Computed values

Dy3Ni6Si2 (space group Im-3m); DFT-PBE; unit cell volume (Z = 4): 671.0 Å³
SnHf2SiO8 (space group I-4m2); DFT-PBE; unit cell volume: 296.2 Å³; number of atoms in the cell: 24; volume per atom: 12.34 Å³
Y-Sc-Al compound YScAl2 (space group P4/mmm); DFT-r2SCAN; conventional cell volume: 84.92 Å³; number of atoms in the cell: 4
LaPtInGa2 (space group P4/nmm); r2SCAN+D3(BJ); unit cell volume (10 atoms): 211.9 Å³; volume per atom: 21.20 Å³
L12 FeNi3 (space group Pm-3m); DFT-r2SCAN; unit-cell volume (4 atoms): 43.60 Å³
Fr2MgS2 (francium magnesium sulfide) (space group Ibam); DFT-HSE06; volume of the unit cell: 705.7 Å³; number of formula units Z: 4
GeO2 (space group C2/c); DFT-PBE; conventional cell volume: 382.4 Å³; number of formula units Z: 8; volume per atom: 15.93 Å³
Ta-Pt compound Ta4Pt5 (space group I4/mmm); PET-OMat-S (machine-learned potential); unit cell volume (Z = 2): 297.7 Å³
BeHg2ZnTe4 (beryllium mercury zinc telluride) (space group R3m); PET-MAD-S 1.6 (machine-learned potential); cell volume V (hexagonal axes): 730.1 Å³; number of atoms in the cell: 24
Sr2NbN3 (strontium niobium nitride) (space group Cmc21); DFT-r2SCAN; cell volume V (Z = 4): 451.2 Å³
Mn-Co compound MnCo (space group Cmmm); MEAM (force field) (remark: not the ground state); unit cell volume (12 atoms): 137.3 Å³
NpB6 (neptunium boride) (space group Pm-3m); DFT-PBE; volume of the unit cell: 68.25 Å³; number of formula units Z: 1; volume per atom: 9.750 Å³
InGaSb2 (indium gallium antimonide) (space group I-42d); DFT-r2SCAN; unit cell volume: 510.1 Å³; number of formula units Z: 4
MoWO5 (molybdenum tungsten oxide) (space group I4mm); DFT (LDA); unit cell volume: 242.9 Å³; number of atoms in the cell: 14
Pd3In2Sb (palladium indium antimonide) (space group Cmcm); DFT-r2SCAN; unit-cell volume (24 atoms): 485.3 Å³
SnS2 (space group R-3m); HSE06+D3; cell volume V (hexagonal axes, Z = 9): 587.8 Å³; volume per atom: 21.77 Å³
LaPtSb (lanthanum platinum antimonide) (space group P4/nmm); DFT-PBE; unit cell volume (6 atoms): 156.5 Å³
Ca2TaCo4Si3 (space group P-4m2); SevenNet-0 (machine-learned potential); conventional cell volume: 157.0 Å³; number of atoms in the cell: 10
PbMo3Te3 (lead molybdenum telluride) (space group Imma); r2SCAN+rVV10; volume of the unit cell (28 atoms): 773.6 Å³
CsRb2TcO4 (space group I-42m); SG4; volume of the conventional unit cell: 347.0 Å³; number of atoms in the cell: 16
AlAg2BSe4 (space group I-4); DFT-HSE06; unit-cell volume (Z = 2): 349.9 Å³
SrMgSn2Al (space group I-4m2); PBEsol+D3(BJ); unit cell volume (10 atoms): 252.4 Å³; volume per atom: 25.24 Å³
YBr4O2(ClO2) (space group P-1); r2SCAN+rVV10; unit cell volume (20 atoms): 427.0 Å³
Ti-Ta-Bi compound Ti2TaBi (space group P4/mmm); PET-OMAD-S (machine-learned potential); cell volume: 74.25 Å³; number of atoms in the cell: 4
Au4InBi2Sb (gold indium bismuth antimonide) (space group I4/mmm); r2SCAN+rVV10; unit cell volume: 382.2 Å³; number of atoms in the cell: 16
Hf5AlGe3 (hafnium aluminum germanide) (space group P63/mcm); DFT-r2SCAN; unit cell volume (18 atoms): 330.5 Å³
AlAsO4 (space group I-4); DFT-PBEsol; cell volume (Z = 2): 197.5 Å³
Ge5Si (space group P3m1); r2SCAN+rVV10; cell volume V (Z = 1): 133.4 Å³
Sc3In2GaN6 (scandium indium gallium nitride) (space group C2/m); MACE-MPA-0 (machine-learned potential); unit-cell volume: 282.2 Å³; number of atoms in the cell: 24
Ag4TeF2 (space group I4/mmm); SevenNet-l3i5+D3(BJ) (machine-learned potential); conventional cell volume (14 atoms): 336.1 Å³; volume per atom: 24.01 Å³
KLaTi2O6 (potassium lanthanum titanium oxide) (space group Pmm2); BLYP; unit cell volume (Z = 1): 129.2 Å³
BiO2 (bismuth oxide) (space group C2/c); r2SCAN+D4; cell volume V (24 atoms): 337.9 Å³; volume per atom: 14.08 Å³